First-principles data

compound, space group, system, functional, result
LaYRu2Si2, P4mm, -, PBEsol+DMFT, largest long-lived d-shell local moment in the paramagnetic state 0.084 Bohr magnetons; maximum instantaneous local moment of a d shell 1.436 Bohr magnetons; quasiparticle mass renormalization 1.042
Ti3Au5, P4/mmm, +2.25% shear strain between [001] and [100], PBEsol+DMFT, largest long-lived d-shell local moment in the paramagnetic state 0.422 Bohr magnetons; maximum instantaneous local moment of a d shell 1.699 Bohr magnetons; quasiparticle mass renormalization 1.411
cubic Ag3CrSe4, P-43m, "Cd substitutional on Ag (CdAg), 16.7% Cd substitution", PBEsol+DMFT, largest long-lived d-shell local moment in the paramagnetic state 2.041 Bohr magnetons; maximum instantaneous local moment of a d shell 2.641 Bohr magnetons
Ti3NiS6, R-3, -, PBEsol+DMFT, largest long-lived d-shell local moment in the paramagnetic state 0.252 Bohr magnetons; maximum instantaneous local moment of a d shell 1.508 Bohr magnetons; quasiparticle mass renormalization 1.348
tetragonal Co8Cr, I4/mmm, -, PBEsol+DMFT, largest long-lived d-shell local moment in the paramagnetic state 0.578 Bohr magnetons; maximum instantaneous local moment of a d shell 2.217 Bohr magnetons; quasiparticle mass renormalization 1.992
cubic PdTlF3, Pm-3m, -, PBEsol+DMFT, largest long-lived d-shell local moment in the paramagnetic state 1.821 Bohr magnetons; maximum instantaneous local moment of a d shell 1.866 Bohr magnetons
infinite-layer NiLaO2, -, uniaxial strain ∥ [001]: +0.8%, PBEsol+DMFT, largest long-lived d-shell local moment in the paramagnetic state 0.785 Bohr magnetons; maximum instantaneous local moment of a d shell 1.083 Bohr magnetons
TiPt2Se3Te3, P3m1, "I substituting for Te (site 1 of 3), 1 in 12", PBEsol+DMFT, largest long-lived d-shell local moment in the paramagnetic state 0.451 Bohr magnetons; maximum instantaneous local moment of a d shell 1.506 Bohr magnetons
Ta4NbW5, P4/mmm, -, PBEsol+DMFT, largest long-lived d-shell local moment in the paramagnetic state 0.000 Bohr magnetons; maximum instantaneous local moment of a d shell 1.702 Bohr magnetons; quasiparticle mass renormalization 1.006
orthorhombic Al2Fe3, Fdd2, "(0 1 0) slab, film thickness 12.3 Å", PBEsol+DMFT, largest long-lived d-shell local moment in the paramagnetic state 2.107 Bohr magnetons; maximum instantaneous local moment of a d shell 2.472 Bohr magnetons
rhombohedral Ga3ZnFe4, R-3m, uniaxial strain ∥ [1-100]: -0.8%, PBEsol+DMFT, largest long-lived d-shell local moment in the paramagnetic state 1.022 Bohr magnetons; maximum instantaneous local moment of a d shell 1.924 Bohr magnetons; quasiparticle mass renormalization 2.162
cubic CuKF3, -, "Cl substitutional on F (ClF), 16.7% Cl substitution", PBEsol+DMFT, largest long-lived d-shell local moment in the paramagnetic state 0.963 Bohr magnetons; maximum instantaneous local moment of a d shell 0.983 Bohr magnetons
Fe3CoMn2, C2/m, -, PBEsol+DMFT, largest long-lived d-shell local moment in the paramagnetic state 0.933 Bohr magnetons; maximum instantaneous local moment of a d shell 2.264 Bohr magnetons; quasiparticle mass renormalization 2.010
tetragonal SnCuCo, I4mm, at a pressure of 8 GPa, PBEsol+DMFT, largest long-lived d-shell local moment in the paramagnetic state 0.464 Bohr magnetons; maximum instantaneous local moment of a d shell 1.392 Bohr magnetons; quasiparticle mass renormalization 1.854
cubic TaPdF6, Fm-3m, at a pressure of 2 GPa, PBEsol+DMFT, largest long-lived d-shell local moment in the paramagnetic state 0.968 Bohr magnetons; maximum instantaneous local moment of a d shell 1.005 Bohr magnetons
tetragonal Al2NiO4, I4_1/amd, "Sc substitutional on Ni (ScNi), on 1 of 4 sublattice sites", PBEsol+DMFT, largest long-lived d-shell local moment in the paramagnetic state 1.947 Bohr magnetons; maximum instantaneous local moment of a d shell 1.965 Bohr magnetons
ZrNi2Ge2, I4/mmm, -, PBEsol+DMFT, largest long-lived d-shell local moment in the paramagnetic state 0.071 Bohr magnetons; maximum instantaneous local moment of a d shell 0.970 Bohr magnetons; quasiparticle mass renormalization 1.182
cubic GaRhV6, Pm-3, -, PBEsol+DMFT, largest long-lived d-shell local moment in the paramagnetic state 0.274 Bohr magnetons; maximum instantaneous local moment of a d shell 1.903 Bohr magnetons; quasiparticle mass renormalization 1.306
tetragonal CuNi7N2, P4/mmm, -, PBEsol+DMFT, largest long-lived d-shell local moment in the paramagnetic state 0.767 Bohr magnetons; maximum instantaneous local moment of a d shell 1.078 Bohr magnetons
hexagonal PdBaO3, P6_3/mmc, -, PBEsol+DMFT, largest long-lived d-shell local moment in the paramagnetic state 0.042 Bohr magnetons; maximum instantaneous local moment of a d shell 1.105 Bohr magnetons
A15 PtCr3, Pm-3n, -, PBEsol+DMFT, largest long-lived d-shell local moment in the paramagnetic state 0.552 Bohr magnetons; maximum instantaneous local moment of a d shell 2.125 Bohr magnetons; quasiparticle mass renormalization 1.576
trigonal BiIn5Pd2Ni2, P3m1, -, PBEsol+DMFT, largest long-lived d-shell local moment in the paramagnetic state 0.053 Bohr magnetons; maximum instantaneous local moment of a d shell 0.952 Bohr magnetons; quasiparticle mass renormalization 1.115
cubic MnVSi2, F-43m, -, PBEsol+DMFT, largest long-lived d-shell local moment in the paramagnetic state 0.902 Bohr magnetons; maximum instantaneous local moment of a d shell 2.135 Bohr magnetons; quasiparticle mass renormalization 1.885
tetragonal Ni2RuMgC, P4/mmm, -, PBEsol+DMFT, largest long-lived d-shell local moment in the paramagnetic state 0.080 Bohr magnetons; maximum instantaneous local moment of a d shell 1.433 Bohr magnetons; quasiparticle mass renormalization 1.339